Simulation summary

With PBEsol, we obtain for Mg3Hg2ZnS6 in P3m1 a unit-cell volume (12 atoms) of 274.8 Å³ and a volume per atom of 22.90 Å³.